rutile germania, diffusion of germanium-site hafnium via germanium vacancies, charge state -4 | DFT-HSE06 | Em along [1 1 0] 3.24 eV | maximum saddle-point energy of jumps in which the solute moves 3.03 eV
α-aluminum oxide (space group R-3c, rhombohedral), yttrium atom occupying an aluminum lattice site complexed with interstitial oxygen | DFT-r2SCAN | metastable (0/1−) charge transition level above the VBM 3.25 eV
P63/mmc AuSn(10-11) on top of P4/nmm LaOBr(001) | r²SCAN+rVV10 | shortest nearest-neighbour distance across the interface 3.06 Å | interface dipole barrier 0.27 eV
ordered Mg0.25Zn0.75O (space group Pmn21, orthorhombic) | DFT-r2SCAN (remark: without LO-TO splitting) | maximum zone-center phonon frequency (no LO-TO splitting) 570 1/cm
Mg2MnHfO6 (space group R3, rhombohedral) | r²SCAN+U | electron DOS effective mass 4.7 m₀ | conduction band effective density of states Nc at 300 K 2.6e+20 per cm³ | energy distance to the next-lowest conduction band with the same spin orientation 0.00 eV | separation between the spin-up and spin-down conduction band minima 1.10 eV | hole effective mass 4.0 m₀ | hole DOS mass mdh 3.4 m₀
cadmium sulphide (CdS) (space group P63mc, hexagonal), at a temperature of 300 K | r²SCAN+rVV10 | force from third-order IFCs as % of that from second-order IFCs at classical thermal displacements 24 | % of heat-carrying phonon scattering from 4ph processes 35 | Wigner coherence term as a percentage of total κL 1
HoIrSi3 (space group I4mm) | r²SCAN with spin–orbit coupling (remark: The undoped crystal's own electrons and holes change the coefficient by 10 μV/K or more up to 10²¹ per cm³ at 300 K, up to 10²¹ at 600 K and up to 10²¹ at 900 K, and the second set's often at heavier doping and lower temperature too. Those values hang on the overlap, and on giving electrons and holes the same relaxation time. In the DFT code and without spin-orbit coupling, HSE06 gives these bands no gap) | Seebeck coefficient along a at zero doping and T = 300 K 1 μV/K | Seebeck coefficient along a at zero doping and T = 600 K 1 μV/K | Seebeck coefficient along a at zero doping and T = 900 K 1 μV/K | undoped c-axis Seebeck coefficient at 300 K 4 μV/K | undoped c-axis Seebeck coefficient at 600 K 7 μV/K | undoped c-axis Seebeck coefficient at 900 K 11 μV/K
Tl2Cu(SeO4)2·6H2O (space group P21/c) | r²SCAN shifted to the HSE06 gap | direct absorption edge (α = 1 μm⁻¹) 5.28 eV | theoretical E_onset − Eg 1.05 eV | direct absorption edge (α = 10 μm⁻¹) 7.50 eV | linear absorption coefficient (direct transitions, 589 nm) 0.00 per μm | η_max of an ideal 0.5 μm thick solar cell (direct transitions only) 0.0 %
Sr2Li3Al4Si (space group P-4m2, tetragonal) | DFT-PBEsol | softest optical mode frequency at q = 0 (negative if unstable) 72.20 1/cm | phonon-limited basal-plane resistivity at 300 K 29.88 μΩ cm | ρph(300 K) along c 132.0 μΩ cm | electron-phonon coupling strength λ 0.614 | electronic MFP λe (T = 300 K) 4.480 nm
TaFePd14 (space group P4/mmm, tetragonal) | DFT-r2SCAN | theoretical E_gap 0.0 eV
Ni3ZnB2 (space group C2/m, monoclinic), (001) facet, top layer Zn, then Ni | DFT-r2SCAN | E_surf 1.9 J/m2
Ti3Co2Si4 (space group C2/m, monoclinic) | DFT-r2SCAN | ρλ along the worst axis 44.0 ×10⁻¹⁶ Ω m²